[r2SCAN, on the structure from r2SCAN, of the electrons alone, at long wavelengths] Ho2O2Se (I4/mmm): r2SCAN refractive index = 2.362, Δn (r2SCAN) = 0.244